First-principles data

r²SCAN+rVV10 gives tetragonal K3Cd2Cl7 (I4/mmm) a distance to the next valence band of 0.04 eV.
r²SCAN+rVV10 gives triclinic C13H21ClO4 (P-1) a distance to the next valence band of 0.00 eV.
DFT (r2SCAN) predicts that Ba3PoO6 (P21/c) has a distance to the next valence band of 0.00 eV.
DFT (r2SCAN) gives tetragonal Ca4SbAsO (I4mm) a distance to the next valence band of 0.00 eV.
DFT (r2SCAN) predicts that monoclinic AcGaTiO5 (C2/c) has a distance to the next valence band of 0.00 eV.
r²SCAN+rVV10 gives monoclinic CsZn5Cl11 (C2/m) a distance to the next valence band of 0.02 eV.
r²SCAN+rVV10 predicts that chrysene (C18H12) has a distance to the next valence band of 0.11 eV.
r²SCAN+rVV10 gives Sr2CaCl6 (P42/mnm) a distance to the next valence band of 0.00 eV.
r²SCAN+rVV10 gives orthorhombic LaTeCl (Pnma) a distance to the next valence band of 0.16 eV.
DFT (r2SCAN) predicts that monoclinic Sm3Si2O6Cl5 (C2/m) has a distance to the next valence band of 0.00 eV.
DFT (r2SCAN) predicts that Na2MoO4 (Fd-3m) has a distance to the next valence band of 0.00 eV.
DFT (r2SCAN) gives monoclinic Y2MoO6 (C2/c) a distance to the next valence band of 0.28 eV.
r²SCAN+rVV10 gives KBeSbSe3 (P21/m) a distance to the next valence band of 0.15 eV.
DFT (r2SCAN) predicts that orthorhombic BaO3 (Aea2) has a distance to the next valence band of 0.46 eV.
r²SCAN+rVV10 predicts that monoclinic C6H5FN2O (P21/c) has a distance to the next valence band of 0.00 eV.
DFT (r2SCAN) gives trigonal K2IrAgH6 (P-3m1) a distance to the next valence band of 0.00 eV.